DFT results

formula; symmetry; functional; remark; bulk elastic modulus [GPa]; experiment
Y6Ir5Ag; Immm, orthorhombic; r2SCAN; -; 126; -
BeAl2Te2Se2; P1, triclinic; PET-OMat-S (machine-learned potential); -; 38; -
Ga3CrO6; I-4m2; r²SCAN+U; -; 175; -
columbite-type NiV2O6; -; r²SCAN+U; -; 168; -
Sc5MgIr4; P4/mmm, tetragonal; r2SCAN; -; 105; -
rock-salt NiO; -; r2SCAN; -; 218; bulk modulus 205 GPa (bunsenite, single crystal, 298 K, adiabatic)
Al6N5P; R3; PBEsol; -; 168; -
Ta6Mn5Co; Immm, orthorhombic; r2SCAN; -; 248; -
Mn23C6; Fm-3m; r2SCAN; -; 156; -
AgZn3; P-6m2, hexagonal; r2SCAN; -; 98; -
Zr6TiBi2; P-62m, hexagonal; r2SCAN; -; 97; -
MnCo3Fe2Ni2; P-4m2; PBEsol; not the ground state; 286; -